First-principles data

At the r2SCAN+SOC level, monoclinic Ta5Pt (C2/m, monoclinic) shows a volume of the unit cell of 209.2 Å³ and a number of atoms in the cell of 12.
According to rigid-ion Morse (force field), Ba2SrTi3O9 (Amm2) (remark: doubtful) has a conventional cell volume of 377.2 Å³ and a number of formula units Z of 2.
According to DFT (r2SCAN), tetragonal ScVGe (I4/mmm, tetragonal) has a unit-cell volume of 204.2 Å³ and a number of formula units Z of 4.
At the DFT (r2SCAN) level, K2NiF4-type La2CoO4 shows a unit cell volume of 190.3 Å³, a number of formula units Z of 2 and a volume per atom of 13.59 Å³.
According to hybrid DFT (HSE06), tetragonal YAu2Ga2 (I4/mmm, tetragonal) has a unit cell volume (Z = 2) of 198.2 Å³.
According to SevenNet-l3i5+D3(BJ) (machine-learned potential), In6TeSSe4 (Cm) has a conventional cell volume (Z = 2) of 726.6 Å³ and a volume per atom of 30.27 Å³.
At the r2SCAN+D3(BJ) level, Y3Pd2In3 (P-62m) shows a volume of the unit cell of 183.5 Å³ and a number of atoms in the cell of 8.
According to DFT (r2SCAN), tetragonal ordered Hf0.8Zr0.2Co (P4/mmm, tetragonal) has a cell volume (10 atoms) of 159.4 Å³.
At the HSE06+D3 level, pyroxene-type BiGaO3 shows a cell volume V (20 atoms) of 270.4 Å³.
At the DFT-PBE level, rhombohedral CdRuPBi (R3m, rhombohedral) shows a cell volume V (hexagonal axes) of 265.0 Å³ and a number of formula units Z of 3.
According to DFT-PBE, MnGeN2 (P3m1) (remark: not the ground state) has a unit cell volume of 45.18 Å³, a number of formula units Z of 1 and a volume per atom of 11.30 Å³.
At the PET-OMat-S (machine-learned potential) level, NaCl-type strontium oxide shows a unit cell volume (Z = 4) of 140.9 Å³.
According to DFT (r2SCAN), cubic Zr6In2S (Fm-3m, cubic) has a volume of the unit cell of 805.7 Å³, a number of atoms in the cell of 36 and a volume per atom of 22.38 Å³.
According to r2SCAN+U, Ti11RuO24 (C222) has a volume of the unit cell (72 atoms) of 829.4 Å³.
At the r2SCAN+rVV10 level, rhombohedral Er2CS (R-3m, rhombohedral) shows a volume of the conventional unit cell (hexagonal axes) of 216.2 Å³, a number of atoms in the cell of 12 and a volume per atom of 18.02 Å³.
According to DFT-PBEsol, tetragonal Al2AsPO8 (I-4, tetragonal) has a cell volume (48 atoms) of 767.3 Å³.